We ran rev-vdW-DF2 on POCl3 [Pmn21] and found that its lowest optical-branch frequency at the BZ center (negative for an imaginary mode) is 13.87 1/cm.